Computed values

Formula & Symmetry & Functional & Density of states at the Fermi level [per eV per atom] \\
\hline
EuPd3B & Pm-3m & r²SCAN & 1.06 \\